First-principles data

With r²SCAN, we obtain for K2NaTaTe4 (space group I-42m) a r2SCAN band gap before spin-orbit correction of 1.32 eV.
Calculations on YPtSb (space group F-43m) with HSE06 with spin–orbit coupling yield an undoped electrical conductivity over relaxation time at 300 K of 1.3e-05 ×10¹⁸ per Ω m s, an undoped electrical conductivity over relaxation time at 600 K of 0.018 ×10¹⁸ per Ω m s and an undoped electrical conductivity over relaxation time at 900 K of 0.26 ×10¹⁸ per Ω m s.